Crystal & Symmetry & Functional & Result \\
\hline
ZrGeO4 & I41/a & r²SCAN & volume of the conventional unit cell 252.2 Å³; number of atoms in the cell 24 \\
In$_{3}$AlN$_{4}$ & #160 & r2SCAN+D3(BJ) & volume of the conventional unit cell (hexagonal axes) 339.3 Å³; number of atoms in the cell 24 \\